First-principles data

La₃SnN in Pm3̄m
functional: r2SCAN
conventional cell volume (5 atoms): 133.5 Å³

Sr₃NiO₄ in I4̄3m
functional: r2SCAN+U
cell volume V: 966.4 Å³
number of formula units Z: 8
volume per atom: 15.10 Å³

PtGa in Pm3̄m
functional: r2SCAN
unit cell volume: 29.68 Å³
number of atoms in the cell: 2
volume per atom: 14.84 Å³

CaSO₃ in Pnma
functional: PBE
cell volume: 287.4 Å³
number of atoms in the cell: 20
volume per atom: 14.37 Å³

Sc₂Ru₆C in Fm3̄m
functional: PET-MAD-S 1.6 (machine-learned potential)
unit-cell volume: 504.1 Å³
number of atoms in the cell: 36

WMoTe₂Se₂ in P3m1
functional: r2SCAN+rVV10
conventional cell volume: 276.2 Å³
number of formula units Z: 2
volume per atom: 23.02 Å³

AlGaSe2 in Cm
functional: HSE06+D3(BJ)
conventional cell volume: 570.0 Å³
number of formula units Z: 6

ScAgSe₂ in P3̄m1
functional: r2SCAN
cell volume (4 atoms): 87.25 Å³

CSi₇ in Amm2
functional: PET-OMAD-S (machine-learned potential)
unit cell volume (Z = 2): 275.8 Å³

YNi₄Al₈ in I4/mmm
functional: PBE
unit cell volume (26 atoms): 377.1 Å³
volume per atom: 14.51 Å³

Li₄AgInPb₂ in R3̄m
functional: PET-OMat-S (machine-learned potential)
cell volume (hexagonal axes): 473.3 Å³
number of atoms in the cell: 24
volume per atom: 19.72 Å³

Ga₃AsO₆ in P3̄
functional: r2SCAN+D4
unit cell volume: 454.0 Å³
number of atoms in the cell: 40
volume per atom: 11.35 Å³